Calculated properties

Formula	Symmetry	experiment	Functional	Formation energy per atom [eV atom⁻¹]
AuZn2Bi	P4/mmm	-	r2SCAN+rVV10	-0.10
tetragonal spinel Mn2TiO4	-	formation enthalpy -1750 kJ/mol, or -2.5911 eV/atom (tetragonal, 298 K)	r2SCAN+U	-2.59
Ca2SbO2Se2	C2/m	-	r2SCAN	-1.92
Ta5TiC3	P3m1	-	r2SCAN	-0.73
As2S2Se	R-3m	-	r2SCAN+rVV10+SOC	-0.09
PtAgBi	F-43m	-	r2SCAN	-0.10
Y2Fe9Al8	R-3m	-	r2SCAN	-0.32
LiTl2PuF6	Pmmn	-	r2SCAN+U	-3.00
Ta5VAg2	P-4m2	-	PBEsol	0.24
IrSn2Te	P-3m1	-	r2SCAN+rVV10	-0.19
BaLiSi	P63/mmc	-	r2SCAN+SOC	-0.22
KBa3Ta4O12	Im-3m	-	r2SCAN	-3.11